First-principles data

amorphous Sc2O3, C on Sc's site, mean over sites by HSE (remark: this method missed its lab check; a learned potential made the glass) -> vertical charge transition level above the VBM, charge 0 to +1 2.09 eV, vertical defect level below Ec, charge state 0 to +1 3.39 eV, vertical charge transition level above the VBM, charge -1 to 0 0.76 eV, vertical defect level below Ec, charge state -1 to 0 4.72 eV
amorphous Si40N40O20, Au interstitial, mean over sites by HSE (remark: this method missed its lab check in oxides; a learned potential made the glass) -> vertical charge transition level above the VBM, charge +1 to 0 3.94 eV, vertical defect level below Ec, charge state +1 to 0 0.75 eV, vertical charge transition level above the VBM, charge 0 to +1 1.07 eV, vertical defect level below Ec, charge state 0 to +1 3.62 eV, vertical charge transition level above the VBM, charge 0 to -1 3.64 eV, vertical defect level below Ec, charge state 0 to -1 1.05 eV
amorphous HfSiO4, Ba on Hf's site, mean over sites by HSE (remark: this method missed its lab check; a learned potential made the glass; only 2 of 6 sites gave a value) -> vertical charge transition level above the VBM, charge -2 to -1 0.65 eV, vertical defect level below Ec, charge state -2 to -1 5.26 eV
amorphous Ga40O60, Ga-site Pt, mean over sites by HSE (remark: this method missed its lab check; a learned potential made the glass; only 3 of 6 sites gave a value) -> vertical charge transition level above the VBM, charge +1 to 0 3.44 eV, vertical defect level below Ec, charge state +1 to 0 0.35 eV
amorphous Zr33.33O66.67, Zr-site Rh, mean over sites by HSE (remark: this method missed its lab check; a learned potential made the glass) -> vertical charge transition level above the VBM, charge -3 to -2 2.71 eV, vertical defect level below Ec, charge state -3 to -2 2.50 eV
amorphous InGaZnO4, holes trapped by the film itself, mean over sites by HSE (remark: this method missed its lab check; a learned potential made the glass) -> vertical charge transition level above the VBM, charge +1 to 0 2.09 eV, vertical defect level below Ec, charge state +1 to 0 0.60 eV
amorphous Na22.22Si22.22O55.56, Si-site Ce, mean over sites by HSE (remark: this method missed its lab check; a learned potential made the glass; HSE06 spreads holes too much in silica; only 1 of 6 sites gave a value) -> vertical charge transition level above the VBM, charge 0 to +1 -0.13 eV, vertical defect level below Ec, charge state 0 to +1 5.59 eV
amorphous Hf2Si2O5N2, C on N's site, mean over sites by HSE (remark: this method missed its lab check in oxides; a learned potential made the glass; only 2 of 6 sites gave a value) -> vertical charge transition level above the VBM, charge +1 to 0 3.25 eV, vertical defect level below Ec, charge state +1 to 0 1.20 eV
amorphous Y2O3, La on Y's site, mean over sites by HSE (remark: this method missed its lab check; a learned potential made the glass; only 2 of 6 sites gave a value) -> vertical charge transition level above the VBM, charge +1 to 0 2.34 eV, vertical defect level below Ec, charge state +1 to 0 2.81 eV
amorphous Si36.36O45.45N18.18, O-site F, mean over sites by HSE (remark: this method missed its lab check in oxides; a learned potential made the glass; HSE06 spreads holes too much in silica; only 3 of 6 sites gave a value; often inside a band) -> vertical charge transition level above the VBM, charge 0 to -1 5.47 eV, vertical defect level below Ec, charge state 0 to -1 -0.11 eV
amorphous Al50N50, Al-site Au, mean over sites by HSE (remark: this method missed its lab check in oxides; a learned potential made the glass) -> vertical charge transition level above the VBM, charge -1 to -2 2.70 eV, vertical defect level below Ec, charge state -1 to -2 0.84 eV, vertical charge transition level above the VBM, charge -2 to -1 1.11 eV, vertical defect level below Ec, charge state -2 to -1 2.43 eV
amorphous W25O75, O-site S, mean over sites by HSE (remark: this method missed its lab check; a learned potential made the glass) -> vertical charge transition level above the VBM, charge +1 to +2 0.36 eV, vertical defect level below Ec, charge state +1 to +2 3.41 eV, vertical charge transition level above the VBM, charge +1 to 0 3.02 eV, vertical defect level below Ec, charge state +1 to 0 0.79 eV, vertical charge transition level above the VBM, charge 0 to +1 0.33 eV, vertical defect level below Ec, charge state 0 to +1 3.44 eV
amorphous Ta28.57O71.43, Ta-site Yb, mean over sites by HSE (remark: this method missed its lab check; a learned potential made the glass; only 2 of 6 sites gave a value) -> vertical charge transition level above the VBM, charge -2 to -3 5.78 eV, vertical defect level below Ec, charge state -2 to -3 -0.92 eV
amorphous Si33.33O66.67, Pt interstitial, mean over sites by HSE (remark: this method missed its lab check; a learned potential made the glass; HSE06 spreads holes too much in silica) -> vertical charge transition level above the VBM, charge +2 to +1 2.86 eV, vertical defect level below Ec, charge state +2 to +1 4.63 eV, vertical charge transition level above the VBM, charge +1 to 0 5.17 eV, vertical defect level below Ec, charge state +1 to 0 2.32 eV, vertical charge transition level above the VBM, charge 0 to +1 1.11 eV, vertical defect level below Ec, charge state 0 to +1 6.38 eV
amorphous La20Al20O60, Al-site W, mean over sites by HSE (remark: this method missed its lab check; a learned potential made the glass) -> vertical charge transition level above the VBM, charge +3 to +2 4.00 eV, vertical defect level below Ec, charge state +3 to +2 1.27 eV, vertical charge transition level above the VBM, charge +2 to +3 1.11 eV, vertical defect level below Ec, charge state +2 to +3 4.16 eV, vertical charge transition level above the VBM, charge +2 to +1 4.56 eV, vertical defect level below Ec, charge state +2 to +1 0.71 eV
amorphous Sr20Ti20O60, O-site C, mean over sites by HSE (remark: this method missed its lab check; a learned potential made the glass) -> vertical charge transition level above the VBM, charge -2 to -1 2.15 eV, vertical defect level below Ec, charge state -2 to -1 2.66 eV